DFT results

HfRuAl₃ in Pm-3m / DFT-r2SCAN / Hf 5d PDOS at E_F (states/eV/Hf atom) 0.59 / Ru 4d PDOS at E_F (states/eV/Ru atom) 0.72 / Al 3p PDOS at E_F (states/eV/Al atom) 0.16
Pd₈Cu₂Te in C2/m / DFT-r2SCAN / Pd 4d PDOS at E_F (states/eV/Pd atom) 0.49 / Cu 3d PDOS at E_F (states/eV/Cu atom) 0.19 / Te 5s PDOS at E_F (states/eV/Te atom) 0.10 / Te 5p PDOS at E_F (states/eV/Te atom) 0.45